Calculated properties

We ran PBEsol+DMFT on Ti6NbVCo8 in I4/mmm and found that its electronic heat capacity coefficient γ is 95.23 mJ/(mol K²).

When HfMn4Sn in F-43m is calculated with DFT (r2SCAN), the energy above hull is 61 meV/atom, the cohesive energy is 3.84 eV/atom, the states at Fermi level is 0.68 per eV per atom, the unenhanced Sommerfeld coefficient is 9.60 mJ/(mol K²), the density is 9.05 g/cm³ and the formation energy with spin-orbit coupling is -0.085 eV/atom.

We ran DFT (PBEsol) on B1 sodium hydride (NaH) (remark: doubtful) and found that its mean linear thermal expansion coefficient at 300 K is 34.47 10⁻⁶/K, its mean Grüneisen parameter at 300 K is 1.213, its heat capacity at constant pressure at 300 K is 35.58 J/(mol K) and its entropy at 298.15 K is 38.12 J/(mol K). As measured, it has a linear thermal expansion coefficient of 64 10⁻⁶/K (300 to 673 K), a heat capacity of 36.39 J/(mol K) (298 K) and a standard entropy of 40 J/(mol K) (cubic, 298 K).

We ran DFT (r2SCAN) on SrMg11Zn in C2/m and found that its energy above hull is 12 meV/atom, its cohesive energy is 1.75 eV/atom, its states at Fermi level is 0.36 per eV per atom, its unenhanced Sommerfeld coefficient is 11.2 mJ/(mol K²) and its density is 2.26 g/cm³.

We ran DFT (r2SCAN) on EuMnOTe2 in C2/m and found that its energy above hull is 11 meV/atom, its cohesive energy is 4.15 eV/atom, its states at Fermi level is 0.87 per eV per atom, its unenhanced Sommerfeld coefficient is 10.30 mJ/(mol K²), its density is 7.07 g/cm³ and its formation energy with spin-orbit coupling is -1.602 eV/atom.

When TaMoAs2 in Imm2 (+2% biaxial strain in the (100) plane) is calculated with PBEsol+DMFT, the electronic heat capacity coefficient γ is 3.764 mJ/(mol K²).

We ran DFT (r2SCAN) on La2ZnScS5 in Cmc21 and found that its energy above hull is 51 meV/atom, its cohesive energy is 5.21 eV/atom, its states at Fermi level is 0.20 per eV per atom, its unenhanced Sommerfeld coefficient is 4.32 mJ/(mol K²) and its density is 4.68 g/cm³.

We ran DFT (r2SCAN) on PbPdF4 in I4/mcm and found that its isochoric heat capacity (50 K) is 43.2 J/(mol K), its isochoric heat capacity (100 K) is 81.6 J/(mol K), its isochoric heat capacity (200 K) is 118.2 J/(mol K), its isochoric heat capacity (298 K) is 132.6 J/(mol K), its isochoric heat capacity (600 K) is 145.2 J/(mol K) and its isochoric heat capacity (1000 K) is 148.2 J/(mol K).

We ran DFT (r2SCAN) on Ba2Pd6SbTe in C2/m and found that its energy above hull is 106 meV/atom, its cohesive energy is 4.05 eV/atom, its states at Fermi level is 0.33 per eV per atom, its unenhanced Sommerfeld coefficient is 7.8 mJ/(mol K²), its density is 8.03 g/cm³ and its formation energy with spin-orbit coupling is -0.697 eV/atom.

When amorphous Se0.72As0.23Ge0.05 is calculated with r²SCAN+rVV10 (remark: a learned potential made the glass), the vibrational entropy at 300 K is 5.10 k_B per atom and the zero-point energy is 26.1 meV/atom.

We ran r²SCAN+rVV10 on LaAsTe in P4/nmm and found that its energy above hull is 89 meV/atom, its cohesive energy is 4.70 eV/atom, its states at Fermi level is 0.28 per eV per atom, its unenhanced Sommerfeld coefficient is 1.98 mJ/(mol K²), its density is 6.70 g/cm³ and its formation energy with spin-orbit coupling is -1.436 eV/atom.

We ran DFT (r2SCAN) on SrPdAgZn in R3m and found that its energy above hull is 59 meV/atom, its cohesive energy is 2.99 eV/atom, its states at Fermi level is 0.39 per eV per atom, its unenhanced Sommerfeld coefficient is 3.72 mJ/(mol K²) and its density is 6.65 g/cm³.

We ran r²SCAN+U+rVV10 on Cs2NaNiCl6 in P-3m1 and found that its energy above hull is 68 meV/atom, its states at Fermi level is 0.30 per eV per atom, its unenhanced Sommerfeld coefficient is 7.0 mJ/(mol K²) and its density is 3.42 g/cm³.

We ran r²SCAN+rVV10 on amorphous Hf0.82La0.18Ox (remark: a learned potential made the glass) and found that its vibrational entropy at 300 K is 2.56 k_B per atom and its zero-point energy is 64.6 meV/atom.

When TiNb6Mn2 in C2/m is calculated with DFT (r2SCAN), the cohesive energy is 5.49 eV/atom, the states at Fermi level is 0.99 per eV per atom, the unenhanced Sommerfeld coefficient is 21.06 mJ/(mol K²) and the density is 7.81 g/cm³.

When Ga4C2SSe in I-4 is calculated with PET-OMAD-S (machine-learned potential), the lowest optical phonon at the zone centre (negative if imaginary) is 104.1 cm⁻¹, the mean linear thermal expansion coefficient at 300 K is 6.851 10⁻⁶/K, the mean Grüneisen parameter at 300 K is 0.999, the heat capacity at constant pressure at 300 K is 163.92 J/(mol K) and the entropy at 298.15 K is 192.40 J/(mol K).

When TlBS2 in R-3m is calculated with DFT (r2SCAN), the isochoric heat capacity (50 K) is 30.0 J/(mol K), the isochoric heat capacity (100 K) is 46.4 J/(mol K), the isochoric heat capacity (200 K) is 68.4 J/(mol K), the isochoric heat capacity (298 K) is 80.4 J/(mol K), the isochoric heat capacity (600 K) is 93.6 J/(mol K) and the isochoric heat capacity (1000 K) is 97.2 J/(mol K).

We ran r²SCAN+rVV10 on amorphous La50Hf40Pb10 oxide (remark: a learned potential made the glass) and found that its vibrational entropy at 300 K is 3.01 k_B per atom and its zero-point energy is 55.1 meV/atom.

When LaMgRu2Ge2 in P4mm is calculated with DFT (r2SCAN), the energy above hull is 47 meV/atom, the cohesive energy is 4.91 eV/atom, the states at Fermi level is 0.38 per eV per atom, the unenhanced Sommerfeld coefficient is 5.34 mJ/(mol K²) and the density is 7.08 g/cm³.

We ran DFT (r2SCAN) on La2MgIn5 in I4/mmm and found that its energy above hull is 24 meV/atom, its cohesive energy is 3.24 eV/atom, its states at Fermi level is 0.48 per eV per atom, its unenhanced Sommerfeld coefficient is 9.04 mJ/(mol K²) and its density is 6.77 g/cm³.

We ran r²SCAN+rVV10 on Y5PTe5 in C2/m and found that its energy above hull is 30 meV/atom, its cohesive energy is 5.14 eV/atom, its states at Fermi level is 0.35 per eV per atom, its unenhanced Sommerfeld coefficient is 9.1 mJ/(mol K²), its density is 5.62 g/cm³ and its formation energy with spin-orbit coupling is -1.701 eV/atom.

When YFe3Al9 in C2/m is calculated with DFT (r2SCAN), the energy above hull is 0.0 meV/atom, the cohesive energy is 4.22 eV/atom, the states at Fermi level is 0.33 per eV per atom, the unenhanced Sommerfeld coefficient is 10.0 mJ/(mol K²) and the density is 4.24 g/cm³.

When Cs4U(SCN)8 in P4/n is calculated with r²SCAN+rVV10, the vibrational entropy (50 K) is 197 J/(mol K), the vibrational entropy (100 K) is 412 J/(mol K), the vibrational entropy (200 K) is 708 J/(mol K), the vibrational entropy (298 K) is 914 J/(mol K), the vibrational entropy (600 K) is 1325 J/(mol K) and the vibrational entropy (1000 K) is 1662 J/(mol K).

We ran DFT (r2SCAN) on ordered Sr0.25Ca0.75Ge0.25Si0.75 in Pmm2 and found that its energy above hull is 19 meV/atom, its cohesive energy is 3.86 eV/atom, its states at Fermi level is 0.35 per eV per atom, its unenhanced Sommerfeld coefficient is 1.66 mJ/(mol K²) and its density is 3.03 g/cm³.

We ran DFT (r2SCAN) on ordered Cr2In0.5Ga0.5N in P-6m2 and found that its energy above hull is 84 meV/atom, its cohesive energy is 3.98 eV/atom, its states at Fermi level is 0.25 per eV per atom, its unenhanced Sommerfeld coefficient is 2.40 mJ/(mol K²) and its density is 6.98 g/cm³.

We ran PBEsol+DMFT on Ti2Ga5 in P4/mbm and found that its electronic heat capacity coefficient γ is 11.256 mJ/(mol K²).

We ran r²SCAN+rVV10, quasi-harmonic to first order, at constant pressure, with the electrons' part, if any on Li4ZnP2 in I212121 and found that its heat capacity at constant pressure at 300 K by r2SCAN is 153.3 J/(mol K).

When Fe11O12 in P-1 is calculated with r²SCAN+U, the isochoric heat capacity (50 K) is 55 J/(mol K), the isochoric heat capacity (100 K) is 196 J/(mol K), the isochoric heat capacity (200 K) is 391 J/(mol K), the isochoric heat capacity (298 K) is 474 J/(mol K), the isochoric heat capacity (600 K) is 545 J/(mol K) and the isochoric heat capacity (1000 K) is 564 J/(mol K).

When SrIrPdGaSn in P4/nmm is calculated with DFT (r2SCAN), the energy above hull is 56 meV/atom, the cohesive energy is 4.48 eV/atom, the states at Fermi level is 0.45 per eV per atom, the unenhanced Sommerfeld coefficient is 5.35 mJ/(mol K²), the density is 9.11 g/cm³ and the formation energy with spin-orbit coupling is -0.640 eV/atom.

When La2RhIrAs2O2 in P-4m2 is calculated with DFT (r2SCAN), the energy above hull is 0.0 meV/atom, the cohesive energy is 6.09 eV/atom, the states at Fermi level is 0.38 per eV per atom, the unenhanced Sommerfeld coefficient is 7.28 mJ/(mol K²), the density is 8.62 g/cm³ and the formation energy with spin-orbit coupling is -2.108 eV/atom.

When ErNiSn in Pnma is calculated with DFT (r2SCAN) (remark: 4f levels left out), the energy above hull is 0.0 meV/atom, the states at Fermi level is 0.50 per eV per atom, the unenhanced Sommerfeld coefficient is 3.54 mJ/(mol K²), the density is 9.70 g/cm³ and the formation energy with spin-orbit coupling is -0.709 eV/atom.

We ran PBEsol+DMFT on Zr2Ni4GaSb in P-3m1 and found that its electronic heat capacity coefficient γ is 12.176 mJ/(mol K²).